Calculated properties

| Compound | Space group | Method | Powder d_eff [pm/V] | d_max for E(2ω) ∥ E(ω) [pm/V] | Miller's ratio [pm/V] |
|---|---|---|---|---|---|
| Ga4 O7 Sn1 | Pmn2₁, No. 31 | r²SCAN | 1.28 | 1.90 | 0.078 |
| O1 Zn1 | R3m, No. 160 | r²SCAN | 12.4 | 23.8 | 0.310 |
| S4 Si1 Zn2 | I-42m, No. 121 | r²SCAN | 9.82 | 13.4 | 0.140 |
| Bi1 F6 La1 | Amm2, No. 38 | r²SCAN | 0.61 | 0.79 | 0.071 |